Simulation summary

Th₂AmAs₃ (Immm) was studied in r²SCAN+rVV10, where its states at Fermi level with spin-orbit coupling equals 0.47 per eV per atom.

Mn2Fe3Sn(PO4)6 (P1) was studied in r²SCAN+U, where its states at Fermi level with spin-orbit coupling equals 0.16 per eV per atom.

Within r2SCAN meta-GGA, Ir2Ga5 (C2/c) is found to have a states at Fermi level with spin-orbit coupling of 0.16 per eV per atom.

LaRhTe (P3m1) was studied in r2SCAN meta-GGA, where its states at Fermi level with spin-orbit coupling equals 0.25 per eV per atom.

Within r2SCAN meta-GGA, Sc₂Au₃Zn₅ (Cmc2₁) is found to have a states at Fermi level with spin-orbit coupling of 0.38 per eV per atom.

Within r2SCAN meta-GGA, CrNi₉Sn₂ (P4/mmm) is found to have a states at Fermi level with spin-orbit coupling of 0.68 per eV per atom.

Within r2SCAN meta-GGA, Sc₄GaSnN (Cmcm) is found to have a states at Fermi level with spin-orbit coupling of 0.10 per eV per atom.

Y12Ni5Bi (Immm) was studied in r2SCAN meta-GGA, where its states at Fermi level with spin-orbit coupling equals 0.84 per eV per atom.

Within r2SCAN meta-GGA, PdAu2Zn7 (P3m1) is found to have a states at Fermi level with spin-orbit coupling of 0.29 per eV per atom.

ScIr2Ga7 (I4/mmm) was studied in r2SCAN meta-GGA, where its states at Fermi level with spin-orbit coupling equals 0.43 per eV per atom.

Mg14AlSn (Amm2) was studied in r2SCAN meta-GGA, where its states at Fermi level with spin-orbit coupling equals 0.39 per eV per atom.

Within r2SCAN meta-GGA, SrPt₂In₅ (Immm) is found to have a states at Fermi level with spin-orbit coupling of 0.28 per eV per atom.

Within r2SCAN meta-GGA, Ta₄GaAlC₂ (P6̄m2) is found to have a states at Fermi level with spin-orbit coupling of 0.39 per eV per atom.

FePdAu (Cmcm) was studied in r2SCAN meta-GGA, where its states at Fermi level with spin-orbit coupling equals 0.65 per eV per atom.

Within r2SCAN meta-GGA, Au2SnBi (Pm) is found to have a states at Fermi level with spin-orbit coupling of 0.43 per eV per atom.

Within r2SCAN meta-GGA, RuPd3Pt4 (I4/mmm) is found to have a states at Fermi level with spin-orbit coupling of 1.30 per eV per atom.

Sc₂Pt₉Sb (P4/mmm) was studied in r2SCAN meta-GGA, where its states at Fermi level with spin-orbit coupling equals 0.46 per eV per atom.

Ba₂PdAu₃In₄ (P4̄m2) was studied in r2SCAN meta-GGA, where its states at Fermi level with spin-orbit coupling equals 0.51 per eV per atom.

TiAl3-type HfGa₃ was studied in r2SCAN meta-GGA, where its states at Fermi level with spin-orbit coupling equals 0.24 per eV per atom.

Within r2SCAN meta-GGA, Zr4BiAsP2 (P-6m2) is found to have a states at Fermi level with spin-orbit coupling of 0.24 per eV per atom.

YUPo₄ (Imm2) was studied in r²SCAN+rVV10, where its states at Fermi level with spin-orbit coupling equals 0.60 per eV per atom.

TiSnNbO₆ (P3̄1c) was studied in r²SCAN+U, where its states at Fermi level with spin-orbit coupling equals 0.20 per eV per atom.

SrNiSn2 (R-3m) was studied in r2SCAN meta-GGA, where its states at Fermi level with spin-orbit coupling equals 0.35 per eV per atom.

Ti₂CrIr₂CuAl₂ (P4̄m2) was studied in r2SCAN meta-GGA, where its states at Fermi level with spin-orbit coupling equals 0.23 per eV per atom and its cohesive energy with spin-orbit coupling equals 5.32 eV/atom.